RuGe (space group Pnma)
functional: PBEsol+DMFT
Sommerfeld coefficient γ: 4.500 mJ/(mol K²)

MnO6TeTl (space group P312, #149)
functional: DFT (r2SCAN)
hull distance: 34 meV per atom
cohesive energy of the solid: 4.04 eV per atom
total DOS at the Fermi energy: 0.22 per eV per atom
bare Sommerfeld coefficient: 4.59 mJ/(mol K²)
density ρ: 6.86 g cm⁻³
formation energy with SOC: -1.282 eV per atom